Simulation summary

Calculations on Y3ZrCo6Al2 (R3m) with PET-OMat-S (machine-learned potential) yield a polycrystalline transverse sound velocity of 2.594 km/s and a ΘD (elastic) of 346.7 K.
Calculations on CdZn2HgSe3Te (Cm) with PET-OMAD-S (machine-learned potential) yield a polycrystalline transverse sound velocity of 1.721 km/s and a ΘD (elastic) of 192.5 K.
With HSE06, we obtain for LaTaNbRu3 (I4/mmm) a polycrystalline transverse sound velocity of 2.716 km/s and a ΘD (elastic) of 345.8 K.
Calculations on GaB3AsBi3 (Cm) with PET-OMAD-S (machine-learned potential) yield a polycrystalline transverse sound velocity of 2.332 km/s and a ΘD (elastic) of 280.7 K.